Computed values

| Formula | Symmetry | Method | Result |
|---|---|---|---|
| GaInS3SeZn | P1, triclinic | r2SCAN meta-GGA | highest phonon frequency ω_max 369 cm-1; maximum ω_LO(Γ) 369 cm-1; average phonon frequency ⟨ω⟩ 197 cm-1; T_D derived from the average phonon frequency 377 K; widest phononic band gap 30 cm-1; ZPVE 36.6 meV atom⁻¹ |
| F6FeTi | P-1, triclinic | r2SCAN+U | highest phonon frequency ω_max 711 cm-1; maximum ω_LO(Γ) 711 cm-1; average phonon frequency ⟨ω⟩ 288 cm-1; T_D derived from the average phonon frequency 552 K; widest phononic band gap 60 cm-1; ZPVE 53.5 meV atom⁻¹ |
| Ba3YFe2O9 | P3m1 | r2SCAN+U | highest phonon frequency ω_max 771 cm-1; average phonon frequency ⟨ω⟩ 297 cm-1; T_D derived from the average phonon frequency 570 K; widest phononic band gap 12 cm-1; ZPVE 55.3 meV atom⁻¹; specific isochoric heat capacity c_v at T = 298 K 0.405 J g⁻¹ K⁻¹ |